Computed values

## TmVO3 (Pnma)
r2SCAN+U results
field gradient Vzz (V): -8.13 ×10²¹ V/m²
field gradient's asymmetry (V): 0.23
quadrupole coupling size (V): 10.2 MHz
highest NQR line (V): 2.18 MHz

## orthorhombic barium magnesium oxide BaMgO2 (Cmcm, No. 63)
DFT-r2SCAN results
bulk modulus: 94 GPa

## orthorhombic Ga2BN2P (Imm2, No. 44)
DFT-PBEsol results
lowest optical phonon at the zone centre (negative if imaginary): 167.7 cm⁻¹
mean lattice thermal conductivity at 300 K: 77.49 W/(m K)
mean lattice thermal conductivity at 300 K with a single isotope of each element: 82.82 W/(m K)

## rhombohedral magnesium manganese oxide MgMnO2 (R-3m, No. 166)
r2SCAN+U results
field gradient Vzz (Mg): 0.29 ×10²¹ V/m²
field gradient's asymmetry (Mg): 0.10
quadrupole coupling size (Mg): 1.40 MHz
highest NQR line (Mg): 0.418 MHz
field gradient Vzz (Mn): -1.24 ×10²¹ V/m²
field gradient's asymmetry (Mn): 0.14

## hexagonal Ba2Cu2SbAs (P-6m2, No. 187)
r2SCAN+rVV10 results
bulk modulus: 55 GPa

## zinc-blende gallium monophosphide, inner-shell 2p3/2 electrons of P atoms
DFT-HSE06 results
binding energy from the valence band top: 127.98 eV

## monoclinic CH7CuN9 (C2/c, No. 15)
r2SCAN+rVV10 results
elastic constant (C11): 38.2 GPa
elastic constant (C12): 21.6 GPa
elastic constant (C13): 36.3 GPa
elastic constant (C22): 48.7 GPa
elastic constant (C23): 24.9 GPa
elastic constant (C33): 75.2 GPa

## moissanite-6H (carborundum)
DFT-HSE06 results
calculated band gap: 2.9 eV
observed: band gap 3.05 eV (6H, approximate)

## trigonal yttrium titanium nitride YTi2N3 (P-3m1, No. 164)
DFT-HSE06 results
density of states within about 0.2 eV of the Fermi level: 0.277 states/eV per atom
shear modulus (Hill average): 160.5 GPa
Young's modulus (Hill average): 397.0 GPa
elastic constant C11: 432.9 GPa
elastic constant C12: 116.6 GPa
elastic constant C13: 175.7 GPa

## orthorhombic francium zinc americium selenide FrZnAmSe3 (Cmcm, No. 63)
r2SCAN+rVV10 results
calculated whole band gap of the insulating spin: 2.82 eV

## Ag2TiGeO5 (Cmc21)
DFT-r2SCAN results
electron mass (along c): 0.38 m_e
electron mass (along a): 0.49 m_e
electron mass (along b): 0.54 m_e

## monoclinic C6H4N4S3 (P21/c, No. 14)
r2SCAN+rVV10 results
energy above hull: 361 meV/atom
cohesive energy: 4.72 eV/atom
density: 1.71 g/cm³